At the HSE06 level, H on the O site in a-O-Al-Si (25 at.% Al and 12.5 at.% Si, balance O) (mean across sites, Fermi energy at the valence band edge, with molecular H₂ and molecular O₂ as reference states) (remark: this method failed its lab check; a learned potential made the glass; HSE06 spreads holes too much in silica; the carrier often lies away from the defect) shows a formation energy in charge state -1 of 10.93 eV. According to r2SCAN, Se on the In site in a-O-In (40 at.% In, balance O) (mean over sites, Fermi level at the valence band's top, against trigonal Se and tetragonal In) (remark: the same calculation in HSE06 failed its lab check; a learned potential made the glass) has a formation energy in charge state +3 of 1.37 eV, a formation energy in charge state +2 of 1.93 eV, a formation energy in charge state +1 of 1.80 eV and a formation energy in charge state 0 of 4.01 eV.